Q: What does r2SCAN+U give for Ca14CuHgO16 (Pmmm)?
A: The volume of the unit cell (32 atoms) is 434.2 Å³.

Task: estimate the PET-OMAD-S (machine-learned potential) result for Al3Pb (Pm-3m).
Answer: volume of the unit cell 81.78 Å³, number of formula units Z 1 and volume per atom 20.45 Å³

Task: estimate the r2SCAN result for BaSc4O6 (Cmcm).
Answer: volume of the unit cell (Z = 4) 554.8 Å³ and volume per atom 12.61 Å³

Q: What does r2SCAN give for GaAl4 (I4/mmm)?
A: The volume of the unit cell (10 atoms) is 161.5 Å³ and the volume per atom is 16.15 Å³.

Task: estimate the r2SCAN result for Ba2Al2GeSi (Pmm2).
Answer: volume of the unit cell (6 atoms) 169.0 Å³ and volume per atom 28.17 Å³

Q: What does r2SCAN give for CsIrS2 (P-3m1)?
A: The volume of the unit cell (Z = 1) is 91.13 Å³.

Q: What does PBEsol give for In2GaAl2Sb5 (R3m)?
A: The volume of the unit cell (hexagonal axes) is 935.2 Å³ and the number of formula units Z is 3.

Q: What does B3LYP give for zircon-type terbium phosphate?
A: The volume of the unit cell (24 atoms) is 297.4 Å³.

Q: What does SevenNet-l3i5 (machine-learned potential) give for GeSnO4 (Cmmm)?
A: The volume of the unit cell is 133.8 Å³, the number of atoms in the cell is 12 and the volume per atom is 11.15 Å³.

Q: What does vdW-DF-cx give for rock-salt yttrium antimonide?
A: The volume of the unit cell is 230.8 Å³ and the number of formula units Z is 4.

Q: What does r2SCAN give for Li2AuSn (F-43m)?
A: The volume of the unit cell (16 atoms) is 271.5 Å³ and the volume per atom is 16.97 Å³.

Task: estimate the LDA result for Cr3Rh (Pm-3m).
Answer: volume of the unit cell (4 atoms) 46.62 Å³

Q: What does r2SCAN give for Gd4Al4O11 (P1)?
A: The volume of the unit cell (Z = 1) is 206.2 Å³.

Q: What does HSE06 give for MgZnSi2P4 (I-4)?
A: The volume of the unit cell is 319.6 Å³, the number of atoms in the cell is 16 and the volume per atom is 19.97 Å³.

Q: What does r2SCAN give for Zr5Te4 (I4/m)?
A: The volume of the unit cell is 457.7 Å³ and the number of atoms in the cell is 18.

Q: What does PBEsol give for silver metaphosphate (R-3c)?
A: The volume of the unit cell (hexagonal axes, Z = 6) is 273.8 Å³.